Computed values

* tetragonal CaCuN [P4_2/mmc], at 600 kelvin: r2SCAN meta-GGA median mean free path of heat carriers 5.4 nm, κ-weighted median phonon speed 3.0 km s⁻¹, median lifetime of heat-carrying phonons 1.9 ps
* tetragonal Nb2Co2GaBi [I-42d], at 600 kelvin: r2SCAN meta-GGA median mean free path of heat carriers 28 nm, κ-weighted median phonon speed 2.7 km s⁻¹, median lifetime of heat-carrying phonons 10 ps
* orthorhombic LaPtO3 [Pbcm], at 300 kelvin: r2SCAN meta-GGA median mean free path of heat carriers 32 nm, κ-weighted median phonon speed 2.2 km s⁻¹, median lifetime of heat-carrying phonons 13 ps
* orthorhombic Ba2ZnSb2 [Ibam], at 300 kelvin: r2SCAN+rVV10 median mean free path of heat carriers 23 nm, κ-weighted median phonon speed 1.7 km s⁻¹, median lifetime of heat-carrying phonons 11 ps
* rhombohedral CaSn2N2 [R-3m], at 600 kelvin: r2SCAN+rVV10 median mean free path of heat carriers 17 nm, κ-weighted median phonon speed 2.6 km s⁻¹, median lifetime of heat-carrying phonons 5.3 ps
* monoclinic Dy4B6O15 [C2/c], at 300 kelvin: r2SCAN meta-GGA median mean free path of heat carriers 33 nm, κ-weighted median phonon speed 2.9 km s⁻¹, median lifetime of heat-carrying phonons 12 ps
* rhombohedral Sr6HoSc(BO3)6 [R-3], at 300 kelvin: r2SCAN meta-GGA median mean free path of heat carriers 17 nm, κ-weighted median phonon speed 2.8 km s⁻¹, median lifetime of heat-carrying phonons 4.5 ps
* double perovskite Sr2CaIrO6, at 600 kelvin: r2SCAN meta-GGA median mean free path of heat carriers 13 nm, κ-weighted median phonon speed 2.9 km s⁻¹, median lifetime of heat-carrying phonons 4.6 ps
* rhombohedral Sr2SeS [R-3m], at 600 kelvin: r2SCAN+rVV10 median mean free path of heat carriers 17 nm, κ-weighted median phonon speed 2.3 km s⁻¹, median lifetime of heat-carrying phonons 6.6 ps
* beta-Y2NCl3 [C2/m], at 300 K: r2SCAN meta-GGA median mean free path of heat carriers 23 nm, κ-weighted median phonon speed 2.4 km s⁻¹, median lifetime of heat-carrying phonons 8.9 ps
* orthorhombic GdScS3 [Pnma], at 600 kelvin: r2SCAN meta-GGA median mean free path of heat carriers 5.0 nm, κ-weighted median phonon speed 2.1 km s⁻¹, median lifetime of heat-carrying phonons 2.6 ps
* monoclinic La2ScVS6 [P2_1/c], at 600 kelvin: r2SCAN meta-GGA median mean free path of heat carriers 14 nm, κ-weighted median phonon speed 2.4 km s⁻¹, median lifetime of heat-carrying phonons 5.5 ps
* monoclinic Ba2Zr3O8 [C2/m], at 300 kelvin: r2SCAN meta-GGA median mean free path of heat carriers 45 nm, κ-weighted median phonon speed 2.7 km s⁻¹, median lifetime of heat-carrying phonons 15 ps
* trigonal MgCdS2 [P3m1], at 300 kelvin: r2SCAN meta-GGA median mean free path of heat carriers 77 nm, κ-weighted median phonon speed 2.2 km s⁻¹, median lifetime of heat-carrying phonons 39 ps
* rhombohedral Ba4PtO6 [R-3c], at 600 kelvin: r2SCAN meta-GGA median mean free path of heat carriers 9.1 nm, κ-weighted median phonon speed 2.0 km s⁻¹, median lifetime of heat-carrying phonons 4.4 ps
* double perovskite NaGdMgWO6, at 300 kelvin: r2SCAN meta-GGA median mean free path of heat carriers 55 nm, κ-weighted median phonon speed 2.9 km s⁻¹, median lifetime of heat-carrying phonons 16 ps
* trigonal V6C5, at 600 kelvin: r2SCAN meta-GGA median mean free path of heat carriers 58 nm, κ-weighted median phonon speed 5.0 km s⁻¹, median lifetime of heat-carrying phonons 13 ps
* orthorhombic BaLa2O4 [Pnma], at 300 kelvin: r2SCAN meta-GGA median mean free path of heat carriers 12 nm, κ-weighted median phonon speed 2.2 km s⁻¹, median lifetime of heat-carrying phonons 5.5 ps
* tetragonal Ca2PtN2 [I4/mmm], at 600 kelvin: r2SCAN meta-GGA median mean free path of heat carriers 26 nm, κ-weighted median phonon speed 2.5 km s⁻¹, median lifetime of heat-carrying phonons 9.7 ps
* monoclinic AgVAsO6 [C2/c], at 300 kelvin: r2SCAN meta-GGA median mean free path of heat carriers 32 nm, κ-weighted median phonon speed 2.8 km s⁻¹, median lifetime of heat-carrying phonons 12 ps
* tetragonal CuBe2GaS4 [I-42m], at 300 kelvin: r2SCAN meta-GGA median mean free path of heat carriers 170 nm, κ-weighted median phonon speed 3.2 km s⁻¹, median lifetime of heat-carrying phonons 54 ps
* triclinic Au2SnF8 [P-1], at 300 kelvin: r2SCAN+rVV10 median mean free path of heat carriers 8.3 nm, κ-weighted median phonon speed 1.6 km s⁻¹, median lifetime of heat-carrying phonons 4.9 ps
* tetragonal PbO, at 300 kelvin: r2SCAN+rVV10 median mean free path of heat carriers 25 nm, κ-weighted median phonon speed 1.9 km s⁻¹, median lifetime of heat-carrying phonons 16 ps
* monoclinic La2ScAlS6 [P2_1/c], at 300 kelvin: r2SCAN meta-GGA median mean free path of heat carriers 27 nm, κ-weighted median phonon speed 2.6 km s⁻¹, median lifetime of heat-carrying phonons 9.8 ps